We ran PBEsol+DMFT on Ta₃MoSiP₃ [Amm2, no. 38] and found that its electronic specific heat coefficient is 4.760 mJ/(mol K²).
We ran PBEsol+DMFT on Sr3Ru2O7 [I4/mmm] (+1.8% shear strain between [110] and [001]) and found that its electronic specific heat coefficient is 58.62 mJ/(mol K²). Experiment gives unstrained Sr3Ru2O7 (Ccce) a Sommerfeld coefficient of 220 mJ/(mol K²) (specific heat).
When the (100) surface of LaTiGe [P4/nmm] (10.3 Å film) is calculated with PBEsol+DMFT, the electronic specific heat coefficient is 11.634 mJ/(mol K²).
We ran PBEsol+DMFT on Pd5Au2Te [I4/mmm] and found that its electronic specific heat coefficient is 11.656 mJ/(mol K²).
When Rb₂NbVO₂I₈ [P1̄, no. 2] is calculated with PBEsol+DMFT, the electronic specific heat coefficient is 38.16 mJ/(mol K²).
When Ta2Pd [P4/nmm] is calculated with PBEsol+DMFT, the electronic specific heat coefficient is 5.598 mJ/(mol K²).
We ran PBEsol+DMFT on TiTaMo5 [Fmm2] and found that its electronic specific heat coefficient is 15.918 mJ/(mol K²).
When Nb2Pt3 [Immm] is calculated with PBEsol+DMFT, the electronic specific heat coefficient is 7.220 mJ/(mol K²).
We ran PBEsol+DMFT on Ti₃Te₅Se [R3, no. 146] and found that its electronic specific heat coefficient is 11.421 mJ/(mol K²).
We ran PBEsol+DMFT on Y₃PdCd₂ [P3̄m1, no. 164] and found that its electronic specific heat coefficient is 8.454 mJ/(mol K²).
We ran PBEsol+DMFT on the (0001) surface of Co₂Ni₃Cu [P3̄m1, no. 164] (12.1 Å thick layer) and found that its electronic specific heat coefficient is 141.18 mJ/(mol K²).
We ran PBEsol+DMFT on RbMoTeO₆ [P3̄1c, no. 163] and found that its electronic specific heat coefficient is 8.163 mJ/(mol K²).
When HfTiZr2O2 [P1] is calculated with PBEsol+DMFT, the electronic specific heat coefficient is 4.854 mJ/(mol K²).
When MnCo₃ [R3̄m, no. 166] is calculated with PBEsol+DMFT, the electronic specific heat coefficient is 49.72 mJ/(mol K²).
When NiIn [Cmmm] (at 9 GPa) is calculated with PBEsol+DMFT, the electronic specific heat coefficient is 2.108 mJ/(mol K²).
When MnFe3Co2Ni2 [Amm2] (at 15 GPa) is calculated with PBEsol+DMFT, the electronic specific heat coefficient is 101.52 mJ/(mol K²).